Calculated properties

According to r²SCAN+rVV10, monoclinic MoO<sub>2</sub> (10-1)/AlSb (110) (remark: this method failed a lab check: work of separation) has a work of separation of 1.27 J m⁻².

According to r²SCAN+rVV10, Fm-3m Cu(100) on I-42m Ag2BaGeS4(001) (remark: this method failed a lab check: work of separation) has a work of separation of 1.18 J m⁻².

At the r²SCAN+rVV10 level, Y (0001) on KCl (001) (remark: this method failed a lab check: a work of adhesion's change between two substrates) shows a work of separation of 0.48 J m⁻², a W<sub>ad</sub> (capped at 2γ_metal) of 0.48 J m⁻² and a Young contact angle θ<sub>Y</sub> of 127 °.

At the r²SCAN+rVV10 level, Au (111)/Li<sub>2</sub>S (111) (remark: this method failed a lab check: work of separation) shows a work of separation of 0.665 J m⁻².

According to r²SCAN+rVV10, SnF<sub>4</sub> (001)/cubic PbTiO<sub>3</sub> (100) has a work of separation of 0.572 J m⁻², a shortest film–substrate distance of 2.21 angstrom and an interfacial dipole of 0.899 eV.

According to r²SCAN+rVV10, YGe<sub>3</sub> (001)/SrAl<sub>4</sub>O<sub>7</sub> (110) (remark: this method failed a lab check: work of separation) has a work of separation of 1.61 J m⁻².

At the r²SCAN+rVV10 level, Pm-3m Ti3AlC(100) on C2/m Ga2O3(100) (remark: this method failed a lab check: work of separation) shows a work of separation of 2.31 J m⁻².

At the r²SCAN+rVV10 level, P21/c MoO2(010) on Pm-3m SrTiO3(100) (remark: this method failed a lab check: work of separation) shows a work of separation of 1.03 J m⁻².

According to r²SCAN+rVV10, LaCrO3(100) [Pnma] on a ScF3(110) [Pm-3m] substrate has a work of separation of 2.25 J m⁻², a shortest film–substrate distance of 1.96 angstrom and an interfacial dipole of -2.43 eV.

According to r²SCAN+rVV10, tetragonal ZrO<sub>2</sub> (101)/SrZn<sub>2</sub>As<sub>2</sub> (0001) has a work of separation of 0.782 J m⁻², a shortest film–substrate distance of 2.01 angstrom and an interfacial dipole of -0.415 eV.

At the r²SCAN+rVV10 level, I-42d ZnSnAs2(110) on R-3m RbPrSe2(10-11) shows a work of separation of 0.44 J m⁻², a shortest film–substrate distance of 2.56 angstrom and an interfacial dipole of 1.83 eV.

According to r²SCAN+rVV10, TiSi (001)/fcc Co (111), lattice match 3 has a work of separation of 3.50 J m⁻², a shortest film–substrate distance of 2.25 angstrom and a contact potential difference (CPD) of -1.21 eV.

According to r²SCAN+rVV10, Ti<sub>2</sub>AlC (0001)/Nb<sub>3</sub>Te (110) has a work of separation of 3.90 J m⁻², a shortest film–substrate distance of 2.56 angstrom and a contact potential difference (CPD) of 0.69 eV.

According to r²SCAN+rVV10, TiW (100) [bcc (100)]/HfSiO<sub>4</sub> (110), lattice match 2 (remark: this method failed a lab check: work of separation) has a work of separation of 1.60 J m⁻².

At the r²SCAN+rVV10 level, CdTe (100)/Li<sub>2</sub>AgSb (100), lattice match 3 shows a work of separation of 1.17 J m⁻², a shortest film–substrate distance of 2.85 angstrom and an interfacial dipole of 0.641 eV.

According to r²SCAN+rVV10, BaSe (100)/ZnO (10-10) has a work of separation of 0.898 J m⁻², a shortest film–substrate distance of 2.47 angstrom and an interfacial dipole of -1.38 eV.

At the r²SCAN+rVV10 level, R-3m PdCoO2(0001) on Fd-3m TiW(111) [bcc (111)] shows a work of separation of 6.60 J m⁻², a shortest film–substrate distance of 1.88 angstrom and a contact potential difference (CPD) of 4.43 eV.

According to r²SCAN+rVV10, PtSi (101)/As<sub>2</sub>O<sub>5</sub> (100) (remark: this method failed a lab check: work of separation) has a work of separation of 1.91 J m⁻².

At the r²SCAN+rVV10 level, SrGa<sub>4</sub> (103)/BaMg<sub>2</sub>As<sub>2</sub> (10-11) (remark: this method failed a lab check: work of separation) shows a work of separation of 1.02 J m⁻².

According to r²SCAN+rVV10, Zr<sub>5</sub>Si<sub>3</sub> (0001)/AgScSe<sub>2</sub> (0001) (remark: this method failed a lab check: work of separation) has a work of separation of 2.40 J m⁻².

According to r²SCAN+rVV10, Sr<sub>3</sub>SiO<sub>5</sub> (101)/cubic HfO<sub>2</sub> (111) has a work of separation of 1.75 J m⁻², a shortest film–substrate distance of 1.98 angstrom and an interfacial dipole of -1.63 eV.

At the r²SCAN+rVV10 level, Si<sub>3</sub>Ge (112) [diamond structure (110)]/Si (110) shows a work of separation of 3.60 J m⁻², a shortest cross-interface distance d<sub>min</sub> of 2.35 angstrom and an interfacial dipole of 0.00 eV.

At the r²SCAN+rVV10 level, CaMg<sub>2</sub>Sb<sub>2</sub> (0001)/GaF<sub>3</sub> (0001) shows a work of separation of 1.85 J m⁻², a shortest film–substrate distance of 1.92 angstrom and an interfacial dipole of -1.91 eV.

According to r²SCAN+rVV10, ZrGe (001)/Al (110) has a work of separation of 1.88 J m⁻², a shortest film–substrate distance of 2.39 angstrom and a contact potential difference (CPD) of -0.379 eV.